Computed values

1. Ru6Zr2C in Fm-3m, No. 225: DFT-r2SCAN Zr-site Vzz 0.00 ×10²¹ V/m², Ru-site Vzz -5.90 ×10²¹ V/m², Ru quadrupolar asymmetry parameter ηQ 0.00, Ru quadrupolar coupling constant CQ (absolute value) 65.7 MHz, highest Ru NQR frequency 19.7 MHz, C-site Vzz 0.00 ×10²¹ V/m²
2. In3GaP2As2 in C2: DFT-HSE06 (remark: doubtful: the cell may not be fully relaxed) calculated energy band gap 0.85 eV
3. Mn2Rb3Cl8 in C2/m, No. 12: r²SCAN+U+rVV10 mean net atomic charge of Rb from Bader analysis 0.88 e, mean net atomic charge of Mn from Bader analysis 1.47 e, mean net atomic charge of Cl from Bader analysis -0.70 e
4. C11H17NO4 in Cc: r²SCAN+rVV10 N 2p orbital occupancy per atom 4.0, occupied N 2p band centre relative to the VBM -5.22 eV
5. (110)-oriented Al2NiTi surface in P4/mmm, No. 123, 4.0 Å thin film: PBEsol+SOC surface energy per unit area 1.86 J m-2
6. Al4CuIr2 in R-3m, No. 166: HSEsol D(E) averaged from about 0.2 eV below to about 0.2 eV above EF 0.167 states/eV per atom
7. AlZn3Ca2 in Cm, No. 8: DFT-PBEsol lowest zone-center optical phonon frequency (negative if imaginary) 86.77 cm-1, λ 0.318, conduction-electron mean free path at 300 K 9.081 nm
8. (11-20)-oriented CuNd3GeS7 surface in P6_3, No. 173, terminated by Nd over NdS: DFT-r2SCAN surface energy per unit area 0.94 J m-2
9. (10-10)-oriented ZrGe2O6 surface in P-31m, No. 162, 12.7 Å thin film: DFT-HSE06 calculated direct band gap 4.704 eV
10. Cu3Zn5 in P4/mmm, No. 123: DFT-PBEsol B0 124 GPa
11. ordered Cs0.75Rb0.25H in I4/mmm, No. 139: r²SCAN+rVV10 Rb-site Vzz -2.13 ×10²¹ V/m², Rb quadrupolar asymmetry parameter ηQ 0.00, Rb quadrupolar coupling constant CQ (absolute value) 6.88 MHz, highest Rb NQR frequency 3.44 MHz
12. AgPt3La2As4 in P-4m2, No. 115: DFT-r2SCAN λ at the reflectance dip 650 nm, dip reflectivity R_dip 42 %
13. HoCsO2 in P6_3/mmc, No. 194: DFT-HSE06 (remark: 4f levels left out) calculated direct band gap 4.44 eV
14. Hf15SrO31 in P1, No. 1: DFT-r2SCAN ΔE(VB1–VB2) 0.02 eV
15. Ca9CdO10 in C2/m, In on Cd's site, in the growth that favours it most: r²SCAN with HSE06 band edges defect formation energy at mid-gap -0.02 eV
16. ordered Sr0.5Ca1.5Ni in C2/m, No. 12: r²SCAN+rVV10 44 component of the elastic stiffness tensor in Voigt notation 16.4 GPa, 55 component of the elastic stiffness tensor in Voigt notation 11.6 GPa, 66 component of the elastic stiffness tensor in Voigt notation 12.2 GPa, 15 component of the elastic stiffness tensor in Voigt notation 6.4 GPa, 25 component of the elastic stiffness tensor in Voigt notation -1.9 GPa, 35 component of the elastic stiffness tensor in Voigt notation 2.2 GPa
17. 2H-copper scandium oxide, C-for-O substitution: DFT-HSE06 ε(+/0) − Ev 0.30 eV, Ec − ε(+/0) 3.36 eV, ε(0/-) − Ev 1.77 eV, Ec − ε(0/-) 1.90 eV, ε(-/2-) − Ev 2.39 eV, Ec − ε(-/2-) 1.28 eV
18. Ni2PdCo2 in C2/m, No. 12: DFT-PBEsol magnetization M 1.00 μB per atom
19. SnCaSr in Pnma, No. 62: G0W0 from r²SCAN (with r²SCAN's spin-orbit coupling added) calculated minimum direct band gap (G0W0+SOC) 0.81 eV, smallest vertical gap minus band gap by single-shot GW including spin-orbit effects 0.00 eV
20. CuHfSi in P4/nmm, No. 129: DFT-r2SCAN Hf 5d orbital occupancy per atom 3.2, occupied Hf 5d band center relative to the Fermi level -2.40 eV, Cu 3d orbital occupancy per atom 9.7, occupied Cu 3d band center relative to the Fermi level -3.85 eV, Si 3p orbital occupancy per atom 3.3, occupied Si 3p band center relative to the Fermi level -3.56 eV
21. Tb2Al in Pnma: DFT-r2SCAN B0 56 GPa
22. SnB4S7 in Pmn21: DFT-r2SCAN NN B–S separation 1.89 Å, NN Sn–S separation 2.69 Å
23. Ti2PtPd in Pm, No. 6: rMS-RPBEl D(E) averaged from about 0.2 eV below to about 0.2 eV above EF 0.917 states/eV per atom, avg. Fermi velocity vF 3.310 10⁵ m/s
24. (310)-oriented ZrRaO3 surface in Pm-3m, No. 221: DFT-r2SCAN surface energy per unit area 1.31 J m-2